Computed values

compound  space group  case  functional  remark  result
Ba2TmNbO6  Fm-3m  interstitial H  r²SCAN with HSE06 band edges  4f levels left out  transition level above valence band (+1/-1) 3.87 eV
a-Al28.57Mg14.29O57.14 (at.%)  -  F_i defect, site average  HSE06 hybrid DFT  this method failed its lab check; a learned potential made the glass  transition level above valence band (0/-1) 0.86 eV; transition level below conduction band (0/-1) 4.32 eV